Calculated properties

Formula  Symmetry  Theory  Resistivity × MFP, worst axis [×10⁻¹⁶ Ω m²]
SrPdAl3  Pnma  r2SCAN  33.2